{"formula": "PrGaTe2", "sg": "P2_1/m", "xc": "r²SCAN+rVV10", "density [g/cm³]": 6.75, "energy above competing phases [meV/atom]": 23}